Compound, Symmetry, Theory, "Electrons per atom (filled shells, Th 6d)", "Electrons per atom (filled shells, Th 5f)", "Band centre from the Fermi level (filled shells, Th 5f) [eV]", "Electrons per atom (filled shells, Pu 6d)", "Electrons per atom (filled shells, Pu 5f)", "Band centre from the Fermi level (filled shells, Pu 5f) [eV]"
ThPuP2, "R-3m, #166", r2SCAN, 2.6, 0.5, -2.21, 2.3, 5.3, -1.11